Calculated properties

Formula; Symmetry; Theory; Result
YPtAl; Pnma; r2SCAN; unit-cell volume (Z = 4) 235.3 Å³
AgSn; Pmma; PET-OMAD-S (machine-learned potential); "volume of the unit cell (Z = 2) 83.49 Å³; volume per atom 20.87 Å³"